Crystal, Space group, Case, Functional, Result, measured
Al₂CdTe₄, I222, -, r²SCAN+rVV10, calculated density 4.86 g cm⁻³; E_coh per atom 3.17 eV per atom, Al2CdTe4 (tetragonal): density = 5.1 g/cm³ (experimental density)
BrIO₆Rb₂, R3m, -, PET-OMAD-S (machine-learned potential), "elastic constant C44 13.78 GPa; highest Γ-point phonon frequency of the simulation cell 755.0 cm^-1; E_mix (ref. RbO₃Br and RbO₃I, both R3m) 15.99 meV/atom; νH 0.221; longitudinal acoustic velocity (polycrystalline average) 2.998 km/s; shear sound speed (polycrystalline) 1.795 km/s", -
CdH2O2, P-3m1, "sheet, 2 layers", optB88-vdW, cleavage energy 0.62 J/m^2, -
Sm3Lu3MoTe2, P-62m, -, DFT (PBEsol), calculated density 9.29 g cm⁻³; DOS at EF 1.11 per eV per atom, -